ZnTe(110)/YCrO<sub>3</sub>(100) heterojunction
functional: r2SCAN+rVV10 with HSE06 band edges
valence offset (film less substrate): 1.63 eV
conduction offset (film less substrate): -0.772 eV

Ni2Pt2Cu (space group Immm)
functional: DFT-r2SCAN
calculated band gap with spin-orbit coupling: 0.00 eV

monoclinic Fr<sub>2</sub>Cd<sub>2</sub>S<sub>3</sub> (space group C2/m)
functional: r2SCAN+rVV10
electron density of states mass: 0.24 m_e
effective density of conduction states at 300 K: 3e+18 per cm³
distance to the next conduction band: 1.51 eV
hole mass: 1.7 m_e
hole density of states mass: 3.2 m_e
effective density of valence states at 300 K: 1.4e+20 per cm³

Mg2SnGeN4 (space group I-42m)
functional: DFT-r2SCAN
bulk modulus: 152 GPa

orthorhombic SrCa<sub>2</sub>Te<sub>3</sub> (space group Immm), conduction-band electrons
functional: HSE06 + SOC
Seebeck coefficient at 600 K (doping 1e+18 per cm³): -567 μV/K
Seebeck coefficient at 600 K (doping 1e+19 per cm³): -370 μV/K
Seebeck coefficient at 600 K (doping 1e+20 per cm³): -182 μV/K
Seebeck coefficient at 600 K (doping 1e+21 per cm³): -55 μV/K

monoclinic Mg<sub>3</sub>FeAl<sub>12</sub>Si<sub>4</sub>O<sub>24</sub>(BO<sub>3</sub>)<sub>4</sub> (space group Pm)
functional: r2SCAN+U
electron effective mass: 1.60 electron masses

HgAl2Br8 (space group C2/m)
functional: r2SCAN + SOC
r2SCAN gap with the coupling: 2.42 eV

orthorhombic Gd<sub>3</sub>Mg<sub>2</sub>Au<sub>3</sub>In (space group Amm2)
functional: DFT-r2SCAN
states at the Fermi level per eV per atom of its element (Gd 5d): 0.98
states at the Fermi level per eV per atom of its element (Gd 4f): 0.050
states at the Fermi level per eV per atom of its element (Au 5d): 0.066
states at the Fermi level per eV per atom of its element (In 5s): 0.040
states at the Fermi level per eV per atom of its element (In 5p): 0.78

Li4Np3TiS8 (space group R-3m)
functional: DFT-r2SCAN
formation energy: -1.79 eV per atom

Cs3EuSb2O6 (space group P-3m1)
functional: DFT-r2SCAN
other spins edge below the valence band top: 0.09 eV
other spins edge above the conduction band bottom: 2.82 eV

Ag2CdGeSe4 (space group Pna21)
functional: DFT-r2SCAN
bulk modulus: 50 GPa

orthorhombic MgSn<sub>3</sub>Cl<sub>8</sub> (space group C222)
functional: r2SCAN+rVV10 shifted to the HSE06 gap
refractive index at long wavelengths: 2.11
electronic permittivity: 4.47
refractive index at 589 nm: 2.31
birefringence at long wavelengths: 0.197
birefringence at 589 nm: 0.369
onset of direct absorption at 1 per μm: 2.45 eV

LaCuO2 (space group P63/mmc)
functional: r2SCAN + SOC
valence spin splitting: 0.00 meV
valence spin splitting coefficient α: 0.00 eV Å
conduction spin splitting: 0.00 meV
conduction spin splitting coefficient α: 0.00 eV Å

InBi (space group P2/m), 3 + 3 superlattice
functional: SCAN+rVV10
remark: doubtful
density of states within about 0.4 eV of the Fermi level: 0.429 states/eV per atom

CaLa2MnO6 (space group R-3)
functional: r2SCAN+U
field gradient Vzz (Ca): 2.65 ×10²¹ V/m²
field gradient's asymmetry (Ca): 0.00
quadrupole coupling size (Ca): 2.61 MHz
highest NQR line (Ca): 0.559 MHz
field gradient Vzz (La): 13.9 ×10²¹ V/m²
field gradient's asymmetry (La): 0.00

monoclinic Pt<sub>3</sub>Si<sub>4</sub> (space group C2/m)
functional: DFT-r2SCAN
volume: 16.0 Å³ per atom

tetragonal NdCoSb<sub>2</sub> (space group P4/nmm)
functional: DFT-r2SCAN
remark: metallic, and in good metals electrons carry most of the heat
bulk over shear modulus: 1.79
longitudinal sound speed: 4.06 km/s
transverse sound speed: 2.30 km/s
mean sound speed: 2.56 km/s
Debye temperature: 265 K
minimum lattice thermal conductivity: 0.58 W/(m K)

Ti2GeSi (space group P21/m), (001) surface, ending in Ge over Ti
functional: DFT-r2SCAN
outer atoms move out from slab middle (Ge): -0.01 Å

tetragonal Al<sub>2</sub>CO (space group I-42d), (110) face, slab thickness = 9.4 Å
functional: DFT-HSE06
calculated band gap: 2.18 eV

trigonal Li<sub>2</sub>HfF<sub>6</sub> (space group P-31m), H<sub>i</sub>, in the growth environment that most promotes this defect
functional: r2SCAN with HSE06 band edges
formation energy with Fermi level in mid gap: 1.13 eV

orthorhombic Zr<sub>4</sub>IrC<sub>2</sub> (space group Cmcm)
functional: DFT-r2SCAN
elastic constant (C44): 92.5 GPa
elastic constant (C55): 110 GPa
elastic constant (C66): 128 GPa

monoclinic BiAuOS (space group C2/m)
functional: HSE06 + SOC
undoped Seebeck coefficient (third, 300 K): -95 μV/K
undoped Seebeck coefficient (third, 600 K): -102 μV/K
undoped Seebeck coefficient (third, 900 K): -99 μV/K

orthorhombic Ca<sub>3</sub>Ga<sub>8</sub> (space group Immm)
functional: DFT-r2SCAN
mean Bader basin volume (Ca): 14.9 Å³
mean Bader basin volume (Ga): 23.7 Å³

La2Pd3InSi4 (space group P-4m2)
functional: DFT-r2SCAN
plasma frequency: 4.29 eV
rms Fermi velocity: 6.22 ×10⁵ m/s
resistivity times mean free path: 17.9 ×10⁻¹⁶ Ω m²
lowest plasma frequency: 2.30 eV
highest plasma frequency: 5.00 eV
resistivity times mean free path along best axis: 13.5 ×10⁻¹⁶ Ω m²

rhombohedral Sc<sub>3</sub>Pt<sub>4</sub>In (space group R-3m)
functional: DFT-r2SCAN
electrons per atom (filled shells, Sc 3d): 1.8
band centre from the Fermi level (filled shells, Sc 3d): -3.01 eV
electrons per atom (filled shells, Pt 5d): 9.0
band centre from the Fermi level (filled shells, Pt 5d): -3.57 eV
electrons per atom (filled shells, In 5s): 1.2
band centre from the Fermi level (filled shells, In 5s): -6.34 eV

PbMgI4 (space group P2/m)
functional: r2SCAN+rVV10
formation energy: -0.96 eV per atom

SrCN<sub>2</sub>(01-12)/ZnF<sub>2</sub>(100) heterojunction
functional: r2SCAN+rVV10 with HSE06 band edges
valence offset (film less substrate): 3.01 eV
conduction offset (film less substrate): 1.27 eV

monoclinic La<sub>4</sub>Au<sub>5</sub>Ge<sub>2</sub> (space group P2/m)
functional: DFT-r2SCAN
mean Bader basin volume (La): 22.2 Å³
mean Bader basin volume (Au): 28.1 Å³
mean Bader basin volume (Ge): 22.9 Å³

C12H16N2O12 (space group P-1)
functional: r2SCAN+rVV10
shear modulus: 10.6 GPa
Young's modulus: 27.5 GPa
Poisson ratio: 0.29
density: 1.75 g/cm³
hydrostatic bulk modulus: 17.7 GPa
universal anisotropy index: 10

Sr2PtNSb (space group P4/mmm), Pb substituting for Sb, 1 in 6
functional: r2SCAN+SOC
density of states within about 0.4 eV of the Fermi level: 0.293 states/eV per atom

Fm-3m RbCl(110) on Fddd Sc2Te3(001)
functional: r2SCAN+rVV10 with HSE06 band edges
valence offset (film less substrate): -4.18 eV
conduction offset (film less substrate): 1.79 eV

tetragonal CuInSiS<sub>4</sub> (space group I-4), biaxially strained by +0.5% in the (001) plane
functional: DFT-PBEsol
lowest optical phonon at the zone centre (negative if imaginary): 83.55 cm⁻¹
mean electronic relative permittivity: 7.234
long-wavelength refractive index (mean over directions): 2.690